Computed values

1. TiOF (P4/mmm): r2SCAN meta-GGA average volume per atom 10.7 Å³/atom
2. RuSbP (Pmn21): r2SCAN+SOC (remark: The undoped crystal's own electrons and holes change the coefficient by 10 μV/K or more up to 10¹⁸ per cm³ at 300 K, up to 10²⁰ at 600 K and up to 10²⁰ at 900 K, and the second set's often at heavier doping and lower temperature too. Those values hang on the gap, and on giving electrons and holes the same relaxation time. r2SCAN usually makes a gap too narrow. HSE06 gives these bands a gap of 0.61 eV) σ_a/τ (undoped, 300 K) 0.023 ×10¹⁸ per Ω m s, σ_a/τ (undoped, 600 K) 0.65 ×10¹⁸ per Ω m s, σ_a/τ (undoped, 900 K) 2.9 ×10¹⁸ per Ω m s, intrinsic electrical conductivity in the b direction divided by the relaxation time at 300 K 0.042 ×10¹⁸ per Ω m s, intrinsic electrical conductivity in the b direction divided by the relaxation time at 600 K 1.0 ×10¹⁸ per Ω m s, intrinsic electrical conductivity in the b direction divided by the relaxation time at 900 K 3.8 ×10¹⁸ per Ω m s
3. Mg2AgRbF6 (P4/mmm): r2SCAN meta-GGA calculated band gap 3.81 eV
4. Cu3HoPb2Sr2O8 (P21/c): r2SCAN meta-GGA enthalpy of formation -1.94 eV per atom
5. Al4Ti8C3O (P-3m1): r2SCAN meta-GGA real part of the dielectric constant at a wavelength of 633 nm 4.5, absorptive part ε_2 of the complex permittivity for 633 nm light 18
6. GaCu3S4 (I-42m): r2SCAN meta-GGA Cu 3d projected DOS at the Fermi level (states/eV per Cu atom) 0.82, Ga 4s projected DOS at the Fermi level (states/eV per Ga atom) 0.013, Ga 4p projected DOS at the Fermi level (states/eV per Ga atom) 0.055, S 3p projected DOS at the Fermi level (states/eV per S atom) 0.78
7. Nb3S2 (I4/mmm): optB86b-vdW ρ 6.65 g cm⁻³, ΔE vs. competing phases 74 meV/atom, density of states at the Fermi level 0.42 per eV per atom
8. pyrochlore Pt2Nd2O7, electrons: r2SCAN+SOC (remark: The undoped crystal's own electrons and holes change the coefficient by 10 μV/K or more up to 10¹⁸ per cm³ at 900 K, and the second set's often at heavier doping and lower temperature too. Those values hang on the gap, and on giving electrons and holes the same relaxation time. r2SCAN usually makes a gap too narrow. In the DFT code and without spin-orbit coupling, HSE06 gives these bands a gap of 2.67 eV) Seebeck coefficient at 300 K and a carrier concentration of 1e+18 cm⁻³ -548 μV K⁻¹, Seebeck coefficient at 300 K and a carrier concentration of 1e+19 cm⁻³ -351 μV K⁻¹, Seebeck coefficient at 300 K and a carrier concentration of 1e+20 cm⁻³ -167 μV K⁻¹, Seebeck coefficient at 300 K and a carrier concentration of 1e+21 cm⁻³ -46 μV K⁻¹
9. PdNiCeP2 (P4/nmm): r2SCAN meta-GGA calculated band gap 0.00 eV
10. GeSe2 (Fdd2), substitutional F on the Se site (F(Se)), site 16b at 0.06 0.13 0.67: r2SCAN+rVV10 with HSE06 band edges photoluminescence linewidth at 300 K for recombination of a valence-band hole with the defect in charge state 0 0.46 eV
11. SnNi15Sb4 (P4/mmm): r2SCAN meta-GGA density of states at the Fermi energy including spin-orbit interaction 0.82 per eV per atom
12. CN (Pnnm), electrons: r2SCAN+SOC Seebeck coefficient at 900 K and a carrier concentration of 1e+18 cm⁻³ -744 μV K⁻¹, Seebeck coefficient at 900 K and a carrier concentration of 1e+19 cm⁻³ -546 μV K⁻¹, Seebeck coefficient at 900 K and a carrier concentration of 1e+20 cm⁻³ -348 μV K⁻¹, Seebeck coefficient at 900 K and a carrier concentration of 1e+21 cm⁻³ -160 μV K⁻¹
13. YAgZn (P-6m2): r2SCAN meta-GGA N(E) within ~0.4 eV of E_F 0.679 states/eV per atom, directionally averaged bare plasma frequency 5.354 eV, basal-plane Drude plasma energy ħω_p 5.414 eV, intraband plasma frequency ω_p (E ∥ c) 5.233 eV, directionally averaged resistivity–mean free path product 10.26 10⁻¹⁶ Ω m², ρ_0λ within the basal plane 10.76 10⁻¹⁶ Ω m²
14. PtTi2Si2 (C2/m): r2SCAN meta-GGA intensity reflection coefficient at 450 nm 47 %, intensity reflection coefficient at 550 nm 50 %, intensity reflection coefficient at 633 nm 53 %, intensity reflection coefficient at 650 nm 53 %
15. C10H8O8Zn (C2/c): r2SCAN+rVV10 energy above the convex hull 200 meV/atom, cohesive energy of the solid 5.11 eV per atom, ρ 2.09 g cm⁻³
16. Li5VO9P2 (Ibam): r2SCAN+U Weiss temperature θ_W 158 K
17. InLaS3 (Pnma): r2SCAN meta-GGA enthalpy of formation -1.63 eV per atom
18. TaV2MoC4 (Pmm2): r2SCAN meta-GGA average volume per atom 9.9 Å³/atom
19. AgCoSc2 (P4/mmm): HSE12s elastic constant C13 55.90 GPa, elastic constant C33 120.9 GPa, elastic constant C44 55.59 GPa, maximum spin magnetic moment on a single atom 1.899 μ_B, Poisson's ratio (Voigt–Reuss–Hill average) 0.259, longitudinal sound velocity v_l (polycrystalline) 5.048 km s⁻¹
20. V3NaO7 (Pmmn): r2SCAN meta-GGA ρ 3.48 g cm⁻³, ΔE vs. competing phases 39 meV/atom, cohesive energy of the solid 5.73 eV per atom
21. InAg3Ca4 (R-3m): r2SCAN meta-GGA average volume per atom 25.9 Å³/atom
22. Cd2SeS (P-4m2): r2SCAN+rVV10 shear modulus G 15.1 GPa, modulus of elasticity in tension 41.7 GPa, lateral contraction ratio ν 0.38, ρ 5.23 g cm⁻³, hydrostatic bulk modulus 58.3 GPa, universal anisotropy index (5G_V/G_R + K_V/K_R − 6) 1.4
23. SnCd3S4 (P4/mmm): DFT (PBEsol) compression modulus 76 GPa
24. amorphous Si0.55Ge0.45O2: r2SCAN+rVV10 (remark: a learned potential made the glass) mass density 2.826 g cm⁻³, modulus of elasticity in tension 54.773 GPa, average cation coordination 4.000, bond length averaged over all bonds 1.677 Å, E_form -2.408 eV per atom
25. Al3ZnZr2 (R-3m): r2SCAN meta-GGA density of states at the Fermi level 0.42 per eV per atom
26. Sr2ZnMnO2S2 (P3m1): r2SCAN meta-GGA energy above the convex hull 23 meV/atom, cohesive energy of the solid 4.59 eV per atom, ρ 4.17 g cm⁻³
27. Pd2RhSc (P4/mmm): HSE06 hybrid DFT average volume per atom 15.4 Å³/atom
28. FeNa3Se3 (P21/c): r2SCAN meta-GGA average Bader volume per Na atom 10.1 Å³, average Bader volume per Fe atom 12.8 Å³, average Bader volume per Se atom 43.2 Å³
29. PtRh2Mn (P4/mmm): r2SCAN meta-GGA enthalpy of formation -0.35 eV per atom
30. CrI2 (C2/m): HSE06 hybrid DFT calculated smallest valence-to-conduction band separation at the same k-point 2.55 eV, calculated electronic band gap E_g with SOC included 2.44 eV
31. OsLu3 (Pnma): r2SCAN meta-GGA Lu 5d projected DOS at the Fermi level (states/eV per Lu atom) 0.61, Lu 4f projected DOS at the Fermi level (states/eV per Lu atom) 0.003, Os 5d projected DOS at the Fermi level (states/eV per Os atom) 0.23
32. SbAsSe3 (Pnma): r2SCAN+rVV10 average volume per atom 25.8 Å³/atom